Simulation summary

Calculations on tetragonal CrF3Rb perovskite (I4/mcm) with r2SCAN+U+rVV10 yield a magnetic moment per formula unit of 0.00 μB.